Simulation summary

Y3MgPt12 (P4/mmm) by r²SCAN → per-atom electron population of the occupied Y(4d) states 2.2, DOS-weighted average of E − E_F over occupied Y 4d states -3.38 eV, per-atom electron population of the occupied Pt(5d) states 9.0, DOS-weighted average of E − E_F over occupied Pt 5d states -3.09 eV
KThO(AsO4) (C2/c) by r²SCAN → per-atom electron population of the occupied K(3p) states 6.0, normalized first moment of the occupied K 3p projected density of states about the VBM -11.99 eV, per-atom electron population of the occupied Th(6d) states 1.4, normalized first moment of the occupied Th 6d projected density of states about the VBM -3.08 eV, per-atom electron population of the occupied Th(5f) states 0.7, normalized first moment of the occupied Th 5f projected density of states about the VBM -1.77 eV